According to DFT (r2SCAN), Mg₂AgH (magnesium silver hydride) [I-4m2] has a cell volume V (Z = 2) of 123.0 Å³ and a volume per atom of 15.38 Å³. At the DFT (r2SCAN) level, MgHf [R-3m] shows a cell volume (hexagonal axes, 12 atoms) of 273.4 Å³. According to DFT (PBEsol), Ag3TeSe3Br [R3m] has a cell volume V (hexagonal axes, 24 atoms) of 656.2 Å³. At the DFT (PBEsol) level, CrAl5 [P-62m] shows a volume of the conventional unit cell (6 atoms) of 87.88 Å³. According to DFT-LDA, TaRu2Ag [I-4m2] has a unit cell volume (8 atoms) of 117.2 Å³. According to MACE-MPA-0 (machine-learned potential), GePb9 [R3m] has a conventional cell volume (hexagonal axes, Z = 3) of 1210 Å³ and a volume per atom of 40.34 Å³. At the r2SCAN+D3(BJ) level, WSTe [Pm] shows a volume of the unit cell (6 atoms) of 134.2 Å³. At the PET-OMat-S (machine-learned potential) level, CsNiFeAs₂ (cesium nickel iron arsenide) [I-4m2] shows a cell volume V of 223.6 Å³ and a number of formula units Z of 2. According to DFT (r2SCAN), CaMgS₂ (calcium magnesium sulfide) [Cmcm] has a unit cell volume (16 atoms) of 356.5 Å³ and a volume per atom of 22.28 Å³. According to DFT (r2SCAN), half-Heusler TiCoSb [F-43m] has a unit cell volume of 200.5 Å³, a number of atoms in the cell of 12 and a volume per atom of 16.71 Å³. At the r2SCAN+rVV10 level, Tl₂PtO₂ (thallium platinum oxide) [Ibam] shows a conventional cell volume (Z = 4) of 390.2 Å³. According to DFT (PBEsol), the Fe-Mn-Pt-Ni compound Fe₂MnPt₃Ni₂ [Pmmm] has a cell volume of 102.9 Å³ and a number of formula units Z of 1. According to EAM (force field), the Fe-Pt-Pd-Ni compound Fe₂PtPd₃Ni₂ [Amm2] has a unit cell volume of 209.3 Å³ and a number of formula units Z of 2. At the DFT (r2SCAN) level, AcGaNpO₆ (actinium gallium neptunium oxide) [P312] shows a volume of the conventional unit cell of 134.6 Å³ and a number of atoms in the cell of 9. According to SevenNet-l3i5 (machine-learned potential), LiBiO3 [R-3c] has a cell volume V (hexagonal axes) of 377.2 Å³, a number of atoms in the cell of 30 and a volume per atom of 12.57 Å³. At the DFT (r2SCAN) level, LiSiON [Pna2₁] shows a volume of the unit cell (Z = 4) of 158.1 Å³. At the hybrid DFT (HSE06) level, BaCdO₂ (barium cadmium oxide) [P3₁21] shows a conventional cell volume of 236.8 Å³ and a number of formula units Z of 3. At the DFT (r2SCAN) level, spinel CdSc₂S₄ shows a unit-cell volume (Z = 8) of 1256 Å³ and a volume per atom of 22.42 Å³. According to rigid-ion Morse (force field), MnZnSn₂O₆ (manganese zinc tin oxide) [R3] has a volume of the unit cell (hexagonal axes) of 350.2 Å³, a number of atoms in the cell of 30 and a volume per atom of 11.67 Å³. According to hybrid DFT (HSE06), SrSnO₃ (strontium tin oxide) [Cmcm] has a conventional cell volume of 263.7 Å³, a number of formula units Z of 4 and a volume per atom of 13.18 Å³. According to DFT (PBE), LaRu₃Si₂ (lanthanum ruthenium silicide) [P6/mmm] has a unit cell volume (Z = 1) of 102.0 Å³ and a volume per atom of 17.00 Å³. At the vdW-DF level, the Li-Ru compound LiRu [P-6m2] shows a unit cell volume of 28.16 Å³ and a number of atoms in the cell of 2. At the hybrid DFT (HSE06) level, CuAg2O [C2/m] shows a unit cell volume of 224.5 Å³ and a number of formula units Z of 4. According to DFT (r2SCAN), Sc₂AsP [P4/mmm] has a conventional cell volume (4 atoms) of 78.64 Å³ and a volume per atom of 19.66 Å³.